crystal & space group & case & theory & remark & result \\
\hline
monoclinic ordered Cs0.5Rb0.25K0.25F & P2/m & - & r²SCAN shifted to the HSE06 gap & - & direct absorption onset at α = 1 μm⁻¹ 7.75 eV; calculated excess of the optical onset over the energy gap 0.27 eV; direct absorption onset at α = 10 μm⁻¹ 8.47 eV; direct absorption coefficient at 589 nm 0.00 per μm; limiting efficiency of a 0.5-micrometre-thick solar cell based on the direct absorption spectrum 0.0 % \\
rhombohedral Ga3B4N6As & R3m & lattice parameters set to Al3B4N6As values & DFT-HSE06 & - & calculated VBM–CBM gap 0.00 eV \\
triclinic Li8TaO6 & P-1 & - & DFT-r2SCAN & - & highest lattice vibrational frequency 776 1/cm; maximum longitudinal phonon frequency at the Gamma point 771 1/cm; average phonon wavenumber 408 1/cm; Debye temperature θD from the average phonon frequency 783 K; largest frequency gap in the phonon band structure 15 1/cm; zero-point energy 75.9 meV per atom \\
monoclinic Cs3TmY2Te6 & C2/m & - & r²SCAN+rVV10 shifted to the HSE06 gap & 4f levels left out & calculated excess of the optical onset over the energy gap 0.93 eV; direct absorption onset at α = 10 μm⁻¹ 2.96 eV; direct absorption coefficient at 589 nm 0.00 per μm; limiting efficiency of a 0.5-micrometre-thick solar cell based on the direct absorption spectrum 4.0 % \\